DFT results

Compound, Symmetry, Theory, N_4d(E_F) of Y in states/(eV·Y atom), N_5s(E_F) of Sb in states/(eV·Sb atom), N_5p(E_F) of Sb in states/(eV·Sb atom)
orthorhombic Mg₁₄YSb, "Amm2, orthorhombic", r²SCAN, 1.20, 0.016, 0.20